First-principles data

| crystal | symmetry | theory | conduction-band effective mass 14° off the bc-plane normal [m0] | me*[010] [m0] | electron effective mass at 14° from the c axis [m0] |
|---|---|---|---|---|---|
| SrHfF6 (strontium hafnium fluoride) | P2_1/c | DFT (r2SCAN) | 1.2 | 1.3 | 1.4 |